With r2SCAN+U, we obtain for Ti4CO5 (C2/m) a plasma frequency of 2.52 eV, a root-mean-square Fermi velocity of 2.97 ×10⁵ m/s, a bulk resistivity × electron mean free path of 27.7 ×10⁻¹⁶ Ω m², a plasma frequency along the direction where it is lowest of 1.06 eV, a highest plasma frequency ω_p in any direction of 3.32 eV and a ρλ product along the best axis of 16.3 ×10⁻¹⁶ Ω m².
Calculations on MgRuZn4 (Immm) with r2SCAN meta-GGA yield a plasma frequency of 4.23 eV, a root-mean-square Fermi velocity of 5.40 ×10⁵ m/s, a bulk resistivity × electron mean free path of 15.5 ×10⁻¹⁶ Ω m², a plasma frequency along the direction where it is lowest of 3.02 eV, a highest plasma frequency ω_p in any direction of 4.89 eV and a ρλ product along the best axis of 11.9 ×10⁻¹⁶ Ω m².
With r2SCAN meta-GGA, we obtain for the barium gold zinc germanide Ba2AuZn3Ge4 (P-4m2) a plasma frequency of 3.79 eV, a root-mean-square Fermi velocity of 6.77 ×10⁵ m/s, a bulk resistivity × electron mean free path of 24.6 ×10⁻¹⁶ Ω m², a plasma frequency along the direction where it is lowest of 3.07 eV, a highest plasma frequency ω_p in any direction of 4.11 eV and a ρλ product along the best axis of 20.9 ×10⁻¹⁶ Ω m².
With r2SCAN meta-GGA, we obtain for the Sc-Cu-In compound ScCu2In (P6_3/mmc) a plasma frequency of 4.23 eV, a root-mean-square Fermi velocity of 4.37 ×10⁵ m/s, a bulk resistivity × electron mean free path of 13.4 ×10⁻¹⁶ Ω m², a plasma frequency along the direction where it is lowest of 3.70 eV, a highest plasma frequency ω_p in any direction of 4.47 eV and a ρλ product along the best axis of 12.4 ×10⁻¹⁶ Ω m².
With r2SCAN meta-GGA, we obtain for the magnesium palladium telluride MgPd4Te (Amm2) a plasma frequency of 4.91 eV, a root-mean-square Fermi velocity of 6.35 ×10⁵ m/s, a bulk resistivity × electron mean free path of 13.6 ×10⁻¹⁶ Ω m², a plasma frequency along the direction where it is lowest of 4.11 eV, a highest plasma frequency ω_p in any direction of 5.75 eV and a ρλ product along the best axis of 10.0 ×10⁻¹⁶ Ω m².
Calculations on the yttrium manganese germanide YMn6Ge6 (P6/mmm) with r2SCAN meta-GGA yield a plasma frequency of 2.05 eV, a root-mean-square Fermi velocity of 3.19 ×10⁵ m/s, a bulk resistivity × electron mean free path of 38.9 ×10⁻¹⁶ Ω m², a plasma frequency along the direction where it is lowest of 1.24 eV, a highest plasma frequency ω_p in any direction of 2.36 eV and a ρλ product along the best axis of 30.2 ×10⁻¹⁶ Ω m².
Calculations on the Sc-Ag-Zn compound Sc3Ag4Zn4 (Immm) with r2SCAN meta-GGA yield a plasma frequency of 3.99 eV, a root-mean-square Fermi velocity of 4.36 ×10⁵ m/s, a bulk resistivity × electron mean free path of 14.8 ×10⁻¹⁶ Ω m², a plasma frequency along the direction where it is lowest of 2.61 eV, a highest plasma frequency ω_p in any direction of 4.94 eV and a ρλ product along the best axis of 10.8 ×10⁻¹⁶ Ω m².
Calculations on Mn5GeSi2 (Amm2) with r2SCAN meta-GGA yield a plasma frequency of 3.08 eV, a root-mean-square Fermi velocity of 3.85 ×10⁵ m/s, a bulk resistivity × electron mean free path of 22.6 ×10⁻¹⁶ Ω m², a plasma frequency along the direction where it is lowest of 2.74 eV, a highest plasma frequency ω_p in any direction of 3.65 eV and a ρλ product along the best axis of 15.9 ×10⁻¹⁶ Ω m².
Calculations on La8Bi4AsTe3 (R-3m) with r2SCAN+rVV10 yield a plasma frequency of 3.36 eV, a root-mean-square Fermi velocity of 6.07 ×10⁵ m/s, a bulk resistivity × electron mean free path of 27.0 ×10⁻¹⁶ Ω m², a plasma frequency along the direction where it is lowest of 3.33 eV, a highest plasma frequency ω_p in any direction of 3.44 eV and a ρλ product along the best axis of 26.2 ×10⁻¹⁶ Ω m².
With r2SCAN meta-GGA, we obtain for the sodium ruthenium phosphide NaRu2P2 (I4/mmm) a plasma frequency of 4.04 eV, a root-mean-square Fermi velocity of 4.46 ×10⁵ m/s, a bulk resistivity × electron mean free path of 14.6 ×10⁻¹⁶ Ω m², a plasma frequency along the direction where it is lowest of 3.86 eV, a highest plasma frequency ω_p in any direction of 4.13 eV and a ρλ product along the best axis of 14.2 ×10⁻¹⁶ Ω m².
Calculations on the Hf-Pd-Cu compound HfPdCu4 (F-43m) with r2SCAN meta-GGA yield a plasma frequency of 3.08 eV, a root-mean-square Fermi velocity of 3.92 ×10⁵ m/s and a bulk resistivity × electron mean free path of 23.3 ×10⁻¹⁶ Ω m².
With r2SCAN meta-GGA, we obtain for Zr3Rh4Ge2Si2 (Immm) a plasma frequency of 3.12 eV, a root-mean-square Fermi velocity of 3.51 ×10⁵ m/s, a bulk resistivity × electron mean free path of 20.5 ×10⁻¹⁶ Ω m², a plasma frequency along the direction where it is lowest of 2.35 eV, a highest plasma frequency ω_p in any direction of 4.15 eV and a ρλ product along the best axis of 12.9 ×10⁻¹⁶ Ω m².
Calculations on MnAuZn (P-62m) with r2SCAN meta-GGA yield a plasma frequency of 5.17 eV, a root-mean-square Fermi velocity of 6.39 ×10⁵ m/s, a bulk resistivity × electron mean free path of 14.1 ×10⁻¹⁶ Ω m², a plasma frequency along the direction where it is lowest of 5.03 eV, a highest plasma frequency ω_p in any direction of 5.44 eV and a ρλ product along the best axis of 11.3 ×10⁻¹⁶ Ω m².
Calculations on the tantalum iron phosphide Ta4FeP (P4/mcc) with r2SCAN meta-GGA yield a plasma frequency of 1.77 eV, a root-mean-square Fermi velocity of 2.16 ×10⁵ m/s, a bulk resistivity × electron mean free path of 38.8 ×10⁻¹⁶ Ω m², a plasma frequency along the direction where it is lowest of 1.24 eV, a highest plasma frequency ω_p in any direction of 2.52 eV and a ρλ product along the best axis of 22.5 ×10⁻¹⁶ Ω m².
With r2SCAN meta-GGA, we obtain for the Li-Pd-Al compound LiPd2Al4 (R-3m) a plasma frequency of 7.67 eV, a root-mean-square Fermi velocity of 10.8 ×10⁵ m/s, a bulk resistivity × electron mean free path of 9.24 ×10⁻¹⁶ Ω m², a plasma frequency along the direction where it is lowest of 7.31 eV, a highest plasma frequency ω_p in any direction of 7.84 eV and a ρλ product along the best axis of 8.84 ×10⁻¹⁶ Ω m².
With r2SCAN meta-GGA, we obtain for Pd3AgZn (C2/m) a plasma frequency of 5.46 eV, a root-mean-square Fermi velocity of 7.26 ×10⁵ m/s, a bulk resistivity × electron mean free path of 12.9 ×10⁻¹⁶ Ω m², a plasma frequency along the direction where it is lowest of 4.36 eV, a highest plasma frequency ω_p in any direction of 6.11 eV and a ρλ product along the best axis of 9.83 ×10⁻¹⁶ Ω m².
Calculations on the platinum silver phosphide Pt3AgP (C2/m) with r2SCAN meta-GGA yield a plasma frequency of 4.25 eV, a root-mean-square Fermi velocity of 6.02 ×10⁵ m/s, a bulk resistivity × electron mean free path of 17.7 ×10⁻¹⁶ Ω m², a plasma frequency along the direction where it is lowest of 3.81 eV, a highest plasma frequency ω_p in any direction of 4.80 eV and a ρλ product along the best axis of 13.6 ×10⁻¹⁶ Ω m².
Calculations on Am2Ta2O7 (Fd-3m) with r2SCAN meta-GGA yield a plasma frequency of 0.91 eV, a root-mean-square Fermi velocity of 0.95 ×10⁵ m/s, a bulk resistivity × electron mean free path of 65.2 ×10⁻¹⁶ Ω m² and a current spin polarisation P of 99 %.
Calculations on the Sr-Ca-Al compound SrCaAl (Cmcm) with r2SCAN meta-GGA yield a plasma frequency of 2.77 eV, a root-mean-square Fermi velocity of 4.06 ×10⁵ m/s, a bulk resistivity × electron mean free path of 30.1 ×10⁻¹⁶ Ω m², a plasma frequency along the direction where it is lowest of 2.25 eV, a highest plasma frequency ω_p in any direction of 3.32 eV and a ρλ product along the best axis of 21.4 ×10⁻¹⁶ Ω m².
With r2SCAN meta-GGA, we obtain for the Ta-Ru-Zn compound Ta3Ru4Zn (Pmmm) a plasma frequency of 3.36 eV, a root-mean-square Fermi velocity of 4.25 ×10⁵ m/s, a bulk resistivity × electron mean free path of 20.0 ×10⁻¹⁶ Ω m², a plasma frequency along the direction where it is lowest of 2.21 eV, a highest plasma frequency ω_p in any direction of 4.19 eV and a ρλ product along the best axis of 12.6 ×10⁻¹⁶ Ω m².
Calculations on Y2Pt6GaB (R-3m) with r2SCAN meta-GGA yield a plasma frequency of 2.96 eV, a root-mean-square Fermi velocity of 5.65 ×10⁵ m/s, a bulk resistivity × electron mean free path of 33.6 ×10⁻¹⁶ Ω m², a plasma frequency along the direction where it is lowest of 2.77 eV, a highest plasma frequency ω_p in any direction of 3.31 eV and a ρλ product along the best axis of 28.7 ×10⁻¹⁶ Ω m².
With r2SCAN meta-GGA, we obtain for the lithium scandium uranium selenide Li4Sc3USe8 (R-3m) a plasma frequency of 0.68 eV, a root-mean-square Fermi velocity of 2.21 ×10⁵ m/s, a bulk resistivity × electron mean free path of 249 ×10⁻¹⁶ Ω m², a plasma frequency along the direction where it is lowest of 0.43 eV, a highest plasma frequency ω_p in any direction of 0.77 eV and a ρλ product along the best axis of 195 ×10⁻¹⁶ Ω m².
With r2SCAN meta-GGA, we obtain for the Sr-Pt-Sn compound Sr2PtSn (P2_1/m) a plasma frequency of 1.93 eV, a root-mean-square Fermi velocity of 4.47 ×10⁵ m/s, a bulk resistivity × electron mean free path of 65.3 ×10⁻¹⁶ Ω m², a plasma frequency along the direction where it is lowest of 0.87 eV, a highest plasma frequency ω_p in any direction of 2.96 eV and a ρλ product along the best axis of 30.5 ×10⁻¹⁶ Ω m².
Calculations on NiPdPtAu (P4mm) with r2SCAN meta-GGA yield a plasma frequency of 6.21 eV, a root-mean-square Fermi velocity of 5.75 ×10⁵ m/s, a bulk resistivity × electron mean free path of 9.13 ×10⁻¹⁶ Ω m², a plasma frequency along the direction where it is lowest of 5.65 eV, a highest plasma frequency ω_p in any direction of 6.47 eV and a ρλ product along the best axis of 8.17 ×10⁻¹⁶ Ω m².